Simulation summary

MgIr$_2$Ga$_2$ (space group P4/mbm, no. 127) by DFT (r2SCAN) -> theoretical band gap 0.0 eV
Sc$_2$Cu$_3$Si (space group P6$_3$/mmc, no. 194) by DFT (r2SCAN) -> theoretical band gap 0.0 eV
B2 caesium iodide, r2SCAN+rVV10 optimized structure by G0W0@r2SCAN, plus r2SCAN's shift by spin-orbit coupling -> theoretical band gap 6.1 eV; vs expt.: band gap = 6.2 eV
Na$_2$PbNiO$_4$ (space group P2/m, no. 10) by hybrid DFT (HSE06) -> theoretical band gap 2.2 eV
Ca3AlP3 (space group P21/c) by hybrid DFT (HSE06) -> theoretical band gap 2.2 eV
beryllium sulphide (BeS) (space group P$\bar{3}$m1, no. 164), at the lattice parameters of BeSe by r2SCAN+D3(BJ) -> theoretical band gap 4.0 eV; vs expt.: unstrained BeS (F-43m): band gap = 5.5 eV
K$_2$Ba$_2$AsP (space group P$\bar{4}$m2, no. 115) by HSEsol+SOC -> theoretical band gap 1.5 eV
Sc$_2$Ti$_4$Sn$_3$C$_3$ (space group C2/c, no. 15) by DFT (r2SCAN) -> theoretical band gap 0.0 eV